compound  symmetry  theory  result
SnGeSi$_6$  Pmm2, #25  PBEsol  volume of the unit cell 175.2 Å³; number of formula units Z 1
Rb3Ba7Ni5Ir5O30  R3m  r2SCAN  unit cell volume (hexagonal axes) 2055 Å³; number of formula units Z 3
CoSeI  Pmmn, #59  r2SCAN+rVV10  unit cell volume 143.6 Å³; number of atoms in the cell 6; volume per atom 23.94 Å³
Ni2In-type BaH$_2$  -  HSE06+D3  cell volume V (6 atoms) 110.0 Å³
Tl$_3$AsTe$_3$  R3m, #160  r2SCAN+rVV10  unit cell volume (hexagonal axes) 733.7 Å³; number of formula units Z 3
Cs2TaOBr5  I4mm  LDA  volume of the unit cell 535.1 Å³; number of atoms in the cell 18
NbZr$_2$TiO$_8$  Pmmm, #47  MACE-MPA-0 (machine-learned potential)  volume of the unit cell 149.3 Å³; number of atoms in the cell 12
SrSbAsO6  P312  HSE06  cell volume (9 atoms) 121.1 Å³